| formula | symmetry | case | method | remark | result |
|---|---|---|---|---|---|
| monoclinic Li$_{3}$RhNp$_{2}$Se$_{6}$ | C2/m, #12 | - | DFT (r2SCAN) | - | convex hull distance ΔE$_{hull}$ 73 meV atom⁻¹; cohesion energy 4.23 eV atom⁻¹; density 6.60 g/cc; formation energy with SOC -1.360 eV atom⁻¹ |
| hexagonal Gd2O3 | P-3m1 | (01-11) surface, ending in O over Gd | DFT (r2SCAN) | - | specific surface energy 0.97 J m⁻² |
| orthorhombic BaMgSi | Pnma, #62 | holes | r2SCAN+SOC | The undoped crystal's own electrons and holes change the coefficient by 10 μV/K or more up to 10¹⁸ per cm³ at 300 K, up to 10¹⁹ at 600 K and up to 10²⁰ at 900 K, and the second set's often at heavier doping and lower temperature too. Those values hang on the gap, and on giving electrons and holes the same relaxation time. r2SCAN usually makes a gap too narrow. HSE06 gives these bands a gap of 0.37 eV | thermoelectric power at room temperature and a carrier density of 1e+18 cm⁻³ 528 μV K⁻¹; thermoelectric power at room temperature and a carrier density of 1e+19 cm⁻³ 359 μV K⁻¹; thermoelectric power at room temperature and a carrier density of 1e+20 cm⁻³ 167 μV K⁻¹; thermoelectric power at room temperature and a carrier density of 1e+21 cm⁻³ 38 μV K⁻¹ |
| LaNiZnSn2 | P4/nmm | - | PBEsol+SOC | - | median phonon energy weighted by contribution to the resistivity at 77 K 9.1 meV |
| Sc2CuGa3 | Fmmm | - | DFT (r2SCAN) | - | plasma frequency 4.23 eV; root-mean-square Fermi velocity 4.39 ×10⁵ m/s; λ × ρ$_{0}$ 13.5 ×10⁻¹⁶ Ω m²; plasma frequency along the direction where it is lowest 3.82 eV; largest principal value of ω$_{p}$ 4.67 eV; product of bulk resistivity and mean free path (ρ$_{0λ}$) along the optimal axis 12.1 ×10⁻¹⁶ Ω m² |
| trigonal BaLaNpO$_{6}$ | P$\bar{3}$1c, #163 | 237Np nuclear gamma resonance (NGR) spectrum | DFT (r2SCAN) | - | Np Mössbauer shift δ (w.r.t. NpAl$_{2}$) -81 mm/s; Np quadrupole interaction eQV_zz 63.82 mm/s; principal EFG component V$_{zz}$ at the Np site 32.6 ×10²¹ V/m²; Np-site field-gradient asymmetry parameter 0.00 |
| rhombohedral Sc$_{2}$Rh$_{4}$ZnSn | R$\bar{3}$m, #166 | - | DFT (r2SCAN) | - | c$_{33}$ 294.1 GPa; c$_{44}$ 76.23 GPa; ν$_{VRH}$ 0.293; longitudinal wave speed c$_{L}$ in a polycrystal 5.553 km/s; polycrystalline transverse sound velocity 3.003 km/s; elastic-constant Debye temperature T$_{D}$ 399.8 K |
| Bi2NiO6 | P42/mnm | at 300 K | r2SCAN+U | - | lattice thermal conductivity 11 W/m-K; phonon thermal conductivity of the isotopically pure crystal 11 W/m-K; polycrystalline lattice thermal conductivity (100 nm grain size) 6.7 W/m-K; lattice thermal diffusivity α$_{L}$ 4.2 mm²/s; constant-volume heat capacity 2.60 MJ/(m³ K); heat-capacity-weighted mean anharmonic linewidth relative to frequency (%) 1.3 |